Computed values

| compound | space group | method | result |
|---|---|---|---|
| CrThS3 | Pnma | DFT-r2SCAN | stiffness coefficient c44 36.5 GPa; stiffness coefficient c55 51.5 GPa; stiffness coefficient c66 49.7 GPa |
| TiV2Fe3 | P4/mmm | DFT-r2SCAN | stiffness coefficient c11 235 GPa; stiffness coefficient c12 55.8 GPa; stiffness coefficient c13 58.7 GPa; stiffness coefficient c33 228 GPa; stiffness coefficient c44 86.5 GPa; stiffness coefficient c66 84.6 GPa |
| MnV3S6 | P6322 | DFT-r2SCAN | stiffness coefficient c11 163 GPa; stiffness coefficient c12 31.1 GPa; stiffness coefficient c13 21.1 GPa; stiffness coefficient c33 91.7 GPa; stiffness coefficient c44 40.2 GPa |
| BaNiCu | P21/m | r2SCAN+rVV10 | stiffness coefficient c11 92.7 GPa; stiffness coefficient c12 20.1 GPa; stiffness coefficient c13 5.3 GPa; stiffness coefficient c22 93.3 GPa; stiffness coefficient c23 5.2 GPa; stiffness coefficient c33 27.2 GPa |
| Sc4BSe3 | Cmmm | DFT-r2SCAN | stiffness coefficient c44 55.6 GPa; stiffness coefficient c55 80.9 GPa; stiffness coefficient c66 57.4 GPa |
| Ba3MgSi2 | Ibam | DFT-r2SCAN | stiffness coefficient c11 41.1 GPa; stiffness coefficient c12 22.3 GPa; stiffness coefficient c13 8.4 GPa; stiffness coefficient c22 46.6 GPa; stiffness coefficient c23 23.1 GPa; stiffness coefficient c33 48.6 GPa |
| SrSn2As2 | R-3m | r2SCAN+rVV10 | stiffness coefficient c11 108 GPa; stiffness coefficient c12 27.1 GPa; stiffness coefficient c13 27.7 GPa; stiffness coefficient c33 63.7 GPa; stiffness coefficient c44 46.1 GPa; stiffness coefficient c14 -19.8 GPa |